When In3Se4 [R-3m] is calculated with optB86b-vdW, the unit cell volume (hexagonal axes) is 533.8 Å³, the number of atoms in the cell is 21 and the volume per atom is 25.42 Å³. We ran r2SCAN on La$_{5}$Mg$_{2}$In [I4/mmm, tetragonal] and found that its unit cell volume is 520.8 Å³ and its number of atoms in the cell is 16. When SeO$_{2}$ (selenium dioxide) [P1, triclinic] is calculated with rev-vdW-DF2, the unit cell volume is 95.52 Å³ and the number of atoms in the cell is 6. When AuAg$_{4}$In [C2/m, monoclinic] is calculated with PBEsol, the unit cell volume is 208.8 Å³ and the number of atoms in the cell is 12. When CdIn2GeN4 [I-42m] is calculated with LDA, the unit cell volume is 220.9 Å³, the number of atoms in the cell is 16 and the volume per atom is 13.80 Å³. When CdHgZn$_{2}$Te$_{4}$ [Pm, monoclinic] is calculated with Stillinger-Weber (force field), the unit cell volume is 247.8 Å³ and the number of formula units Z is 1. We ran PBEsol on TaSi$_{3}$C$_{4}$ [Pm, monoclinic] and found that its unit cell volume is 124.8 Å³ and its number of formula units Z is 1. When Pb$_{2}$InTe$_{2}$I [Cmcm, orthorhombic] is calculated with r²SCAN+rVV10, the unit cell volume (24 atoms) is 831.6 Å³. When Ba6Ag5Ge [Immm] is calculated with r2SCAN, the unit cell volume (24 atoms) is 811.9 Å³. When In2HfI6 [P21/c] is calculated with r²SCAN+rVV10, the unit cell volume is 699.7 Å³ and the number of atoms in the cell is 18. We ran PET-OMAD-S (machine-learned potential) on A15 Ti$_{3}$Pt and found that its unit cell volume (8 atoms) is 123.5 Å³. When Ag$_{4}$Sn$_{2}$SeS$_{3}$Te$_{2}$ [P1, triclinic] is calculated with SevenNet-0+D3(BJ) (machine-learned potential), the unit cell volume is 329.0 Å³ and the number of atoms in the cell is 12. We ran r2SCAN on LuMn2Ge2 [I4/mmm] (remark: doubtful) and found that its unit cell volume is 163.8 Å³, its number of formula units Z is 2 and its volume per atom is 16.38 Å³. We ran HSE06 on Sc3Pd2Zn3Si [P-62m] and found that its unit cell volume (Z = 1) is 155.0 Å³. When TaVO$_{5}$ [I4mm, tetragonal] is calculated with PET-OMat-S (machine-learned potential), the unit cell volume (Z = 2) is 246.1 Å³. We ran HSE06 on Ga$_{23}$SbB$_{8}$N$_{32}$ [P1, triclinic] and found that its unit cell volume (64 atoms) is 675.8 Å³. When WCl$_{4}$ (tungsten tetrachloride) [C2/m, monoclinic] is calculated with rev-vdW-DF2, the unit cell volume (Z = 4) is 462.4 Å³. We ran r²SCAN+rVV10 on IrCu$_{3}$Al$_{2}$ [Cmmm, orthorhombic] and found that its unit cell volume is 153.2 Å³, its number of formula units Z is 2 and its volume per atom is 12.77 Å³. When CdAl$_{4}$As$_{4}$Te [R3m, rhombohedral] is calculated with r2SCAN, the unit cell volume (hexagonal axes) is 746.0 Å³ and the number of atoms in the cell is 30. When Ni$_{3}$Cu$_{3}$Ga$_{2}$ [Pmmm, orthorhombic] is calculated with r2SCAN, the unit cell volume (8 atoms) is 92.04 Å³. We ran B3LYP on Cs2Sb [Pnma] and found that its unit cell volume (24 atoms) is 1297 Å³. We ran PBE on HfZrC$_{2}$ [P4/mmm, tetragonal] and found that its unit cell volume (4 atoms) is 51.20 Å³ and its volume per atom is 12.80 Å³. When Hf$_{3}$PdCu$_{2}$Zn$_{3}$ [P$\bar{6}$2m, hexagonal] is calculated with SevenNet-0 (machine-learned potential), the unit cell volume (9 atoms) is 148.3 Å³. When MnWSiS$_{6}$ [I222, orthorhombic] is calculated with r²SCAN+rVV10, the unit cell volume is 909.0 Å³ and the number of formula units Z is 4.